Computed values

compound; functional; remark; Kubo–Greenwood ρdc at room temperature [uOhm cm]
Ca40Ti60 metallic glass; r2SCAN; "a learned potential made the glass; the alloy has partly unmixed"; 198